Simulation summary

Sn$_2$Ca$_5$As$_6$ (space group Pbam) by r²SCAN+rVV10 and r²SCAN → mean longitudinal polar phonon 26 meV
BaAgB3S6 (space group Cc) by r2SCAN → mean longitudinal polar phonon 23 meV
CuAu2PS4 (space group P1) by r2SCAN → mean longitudinal polar phonon 25 meV
WLi$_6$N$_4$ (space group P4$_2$/nmc) by r2SCAN → mean longitudinal polar phonon 83 meV